Sn3GeSi2 in Imm2 by HISS => mean atomic volume 27.1 Å³ per atom
intermetallic Pd4In3Ga4 in Immm by DFT (r2SCAN) => electric field gradient (EFG) V_zz at gallium nuclei -5.86 ×10²¹ V/m², EFG asymmetry (Ga) 0.14, abs(C_Q) for Ga 24.2 MHz, highest nuclear quadrupole resonance frequency of gallium 12.2 MHz
intermetallic Mo2CoNi in I4/mmm, (100) facet, 3.7 Å film by SCAN+rVV10 (remark: doubtful: it includes the strain energy of another functional's geometry) => E_surf 3.07 J/m^2
intermetallic TaW7 in C2/m, +0.8% uniaxial strain along [100] by DFT (r2SCAN) => cell parameter a 5.554 Å, lattice parameter b 8.983 Å, c 5.265 Å, volumetric mass density 18.85 g/cc, average nearest-neighbor distance 2.745 Å, shortest W–X distance (X in the first shell) 2.742 Å
ordered CdTe0.25Se0.75 in P-43m, antisite Se on the Cd sublattice by hybrid DFT (HSE06) => trap level E_t − E_v (2+/+) 0.13 eV, trap depth E_c − E_t (2+/+) 1.29 eV, trap level E_t − E_v (+/0) 0.33 eV, trap depth E_c − E_t (+/0) 1.09 eV
thallium indium uranium selenide (Tl3InU2Se6) in C2/m by r²SCAN+rVV10 => magnetic moment per atom 0.00 Bohr magnetons per atom
strontium tin vanadium oxide (SrSnV2O8) in C2/c by DFT (r2SCAN) => convex hull distance ΔE_hull 0.0 meV per atom, cohesive energy 5.69 eV/atom, volumetric mass density 4.07 g/cc, formation enthalpy with spin-orbit coupling -2.592 eV/atom
MgSnN2 (magnesium tin nitride) in Pna21 by DFT (r2SCAN) => root-mean-square displacement of Mg along one axis at 0 K 0.050 Å, root-mean-square displacement of Sn along one axis at 0 K 0.032 Å, root-mean-square displacement of N along one axis at 0 K 0.052 Å
La2ScCrSe6 in P21/c by DFT (r2SCAN) => stiffness coefficient c11 85.8 GPa, stiffness coefficient c12 56.7 GPa, stiffness coefficient c13 41.8 GPa, stiffness coefficient c22 123 GPa, stiffness coefficient c23 47.6 GPa, stiffness coefficient c33 125 GPa
K3AgTe4 in Immm by r²SCAN+rVV10 => interband imaginary permittivity ε″ at 0.5 eV 0.14, interband imaginary permittivity ε″ at 0.75 eV 1.4, interband imaginary permittivity ε″ at 1 eV 1.3, interband imaginary permittivity ε″ at 1.25 eV 0.49, interband imaginary permittivity ε″ at 1.5 eV 0.52, interband imaginary permittivity ε″ at 2 eV 3.7
CdAg2GeTe2Se2 in C2, gap: HSE06, wavelength: 633, pitch: 285, height: 316 by an index that was given by hand (remark: with an index that was given by hand) => flat-lens zone efficiency at λ = 633 nm 15 %, film refractive index at 633 nm 3.18, imaginary refractive index k of the film at 633 nm 0.45
C5H8N2O3 in P21 by r²SCAN+rVV10 => stiffness coefficient c44 9.1 GPa, stiffness coefficient c55 8.5 GPa, stiffness coefficient c66 7.7 GPa, stiffness coefficient c15 6.0 GPa, stiffness coefficient c25 4.7 GPa, stiffness coefficient c35 3.0 GPa
monoclinic HfZrO4 (102) [ferroelectric hafnia (210)]/tetragonal CuAlS2 (101) by r²SCAN+rVV10 with HSE06 band edges => valence band offset (film relative to the substrate) -3.37 eV, conduction band offset (film relative to the substrate) -0.789 eV
ZnMn(CO3)2 in R-3 by r²SCAN+U => root-mean-square displacement of Zn along one axis at 0 K 0.043 Å, root-mean-square displacement of Mn along one axis at 0 K 0.044 Å, root-mean-square displacement of C along one axis at 0 K 0.050 Å, root-mean-square displacement of O along one axis at 0 K 0.058 Å
double perovskite Ca3WO6 (010)/orthorhombic P (010), coincidence cell 2 by r²SCAN+rVV10 with HSE06 band edges => valence band offset (film relative to the substrate) -4.32 eV, conduction band offset (film relative to the substrate) -0.0977 eV
intermetallic ZrIrPdSn in F-43m by DFT (r2SCAN) => unscreened Drude plasma frequency ħω_p 4.13 eV, energy of the lowest plasmon mode 14.40 eV, solar absorptivity of the opaque material 50 %, daylight transmission at 10 nm thickness 25 %, mean imaginary dielectric constant ε₂ due to interband transitions at wavelengths of 800 to 2500 nm 20
intermetallic HfPdCuZn in F-43m by DFT (r2SCAN) => d_NN(Hf–Cu) 2.71 Å, d_NN(Hf–Pd) 2.71 Å, d_NN(Pd–Zn) 2.71 Å
intermetallic BaAgAuZn in R3m by DFT (r2SCAN) => Fermi-level density of states g(E_F) in the presence of SOC 0.45 per eV per atom
Sc6Zn23Si in Fm-3m by DFT (r2SCAN) => reflectivity (450 nm) 53 %, reflectivity (550 nm) 55 %, reflectivity (633 nm) 60 %, reflectivity (650 nm) 59 %
Ni6Si2B in P-62m by DFT (r2SCAN) => electric field gradient (EFG) V_zz at silicon nuclei 3.56 ×10²¹ V/m², EFG asymmetry (Si) 0.00, electric field gradient (EFG) V_zz at boron nuclei -0.22 ×10²¹ V/m², EFG asymmetry (B) 0.00, abs(C_Q) for B 0.218 MHz, highest nuclear quadrupole resonance frequency of boron 0.109 MHz
melt-quenched amorphous Si76N24 (2.615 g/cc) by r²SCAN+rVV10 (remark: a learned potential made the glass) => pressure 2.4 GPa
Ga4SiO8 in C2/m by DFT (r2SCAN) => average volume of gallium atoms by Bader partitioning 7.7 Å³, average volume of silicon atoms by Bader partitioning 2.8 Å³, average volume of oxygen atoms by Bader partitioning 12.8 Å³
La2Pd2SbAs in P-6m2 by DFT (r2SCAN) => mean Bader effective charge Q_B of La 1.64 e, mean Bader effective charge Q_B of Pd -0.76 e, mean Bader effective charge Q_B of Sb -0.74 e, mean Bader effective charge Q_B of As -1.04 e
hafnium vanadium oxide (HfVO3) in Pna21 by r²SCAN+U => site magnetic moment (max.) 2.15 Bohr magnetons, magnetisation μ_0M 0.00 T, min(E_non-FM) − E_FM -17 meV per magnetic atom
rubidium potassium strontium iodide (Rb3K3SrI8) in R-3m by r²SCAN+rVV10 => averaged Rb self-IFC 27 N/m, averaged K self-IFC 26 N/m, averaged Sr self-IFC 64 N/m, averaged I self-IFC 30 N/m
PbSe (lead monoselenide) in P63/mmc, (10-10) facet, 14.6 Å film by DFT (r2SCAN) => E_vac − E_CBM 4.22 eV; vs expt.: PbSe (Fm-3m): surface electron affinity = 4.2 eV
lithium copper bromide (Li2Cu2Br5) in P-1 by r²SCAN+rVV10 => calculated smallest direct gap 0.32 eV
calcium zirconium titanium oxide (Ca2ZrTiO6) in P4/mmm by MACE-MPA-0+D3(BJ) (machine-learned potential) => mean atomic volume 12.9 Å³ per atom
intermetallic In2PdNi in P4/mmm by HSEsol (remark: without LO-TO splitting) => highest Γ-point phonon frequency 198 cm-1
lead tantalum selenide (PbTaSe2) in P-6m2 by optB86b-vdW => E_form -0.66 eV/atom
uranium ruthenium platinum silicide (U2RuPt3Si4) in P-4m2 by DFT (r2SCAN) => Drude plasma frequency 1.40 eV, √⟨v_F²⟩ 2.10 ×10⁵ m/s, ρ_0 × λ 57.5 ×10⁻¹⁶ Ω m², minimum plasma energy ħω_p 1.15 eV, ħω_p (max) 1.51 eV, figure of merit ρλ along the optimal transport axis 50.4 ×10⁻¹⁶ Ω m²
P4/nmm TaMoN(001) on F-43m CdS(100) by r²SCAN+rVV10 => smallest cross-interface atomic separation 2.43 Å, interface dipole -0.950 eV